Computed values

formula	space group	system	theory	remark	result
rhombohedral Cu3Se8	No. 148	-	r2SCAN	-	lightness (L*) 58; colour parameter a* -3; CIELAB yellow-blue coordinate b* -15; C* 15
tetragonal thorium nitride bromide	No. 129	(001) in-plane biaxial strain of -0.5%	PET-OMat-S (machine-learned potential)	doubtful: it relaxed to a cell whose proportions differ from the given one's by over 8%	energy relative to the unstrained structure 0.623 meV/atom; mean in-plane stress σ∥ (positive = tensile) -0.819 GPa
hexagonal CuCsSe	No. 194	-	r²SCANh	-	atomic volume 28.5 Å^3/atom
LaSnF7	P21	-	HSE06	-	theoretical energy band gap 7.77 eV
orthorhombic AlU	No. 51	-	r2SCAN	-	density 11.94 g/cc; ΔE vs. competing phases 7 meV/atom; cohesive energy (E_coh) 4.73 eV per atom; DOS at EF 1.14 per eV per atom
tetragonal CuNpSbO	No. 129	-	HSE06	-	net spin moment 0.88 μB per atom
tetragonal ZnBa2	No. 139	Mg_Zn, on 1 of 9 sublattice sites	HSE06	-	mean density of states in a window of roughly ±0.4 eV centred on EF 0.867 states/eV per atom
monoclinic Cu2Sr3Si2	No. 12	-	r2SCAN	-	ε2 at 0.5 eV excluding the intraband (Drude) term 25; ε2 at 0.75 eV excluding the intraband (Drude) term 24; ε2 at 1 eV excluding the intraband (Drude) term 17; ε2 at 1.25 eV excluding the intraband (Drude) term 15; ε2 at 1.5 eV excluding the intraband (Drude) term 12; ε2 at 2 eV excluding the intraband (Drude) term 16
tetragonal AgLa5Se8	No. 82	-	r²SCAN+rVV10 shifted to the HSE06 gap	-	zero-frequency electronic refractive index 2.87; ε∞ 8.21; optical constant n at 589 nm 3.21; optical birefringence (λ → ∞) 0.018; birefringence (λ = 589 nm) 0.053; optical absorption edge at 1 μm⁻¹ (direct transitions only) 2.50 eV
NaLiScF5	C2/c	-	r2SCAN	-	electron effective mass 5.80 m0
rhombohedral V3Nb3Sb2	No. 155	-	r2SCAN	-	absolute value of eQV_zz/h at the vanadium nucleus 2.55 MHz; highest V NQR frequency 0.544 MHz; Vzz(Sb) 0.22 ×10²¹ V/m²; Sb-site field-gradient asymmetry parameter 0.00; absolute value of eQV_zz/h at the antimony nucleus 2.85 MHz; highest Sb NQR frequency 0.854 MHz
monoclinic EuSr2SbO6	No. 14	-	r2SCAN	-	compression modulus 138 GPa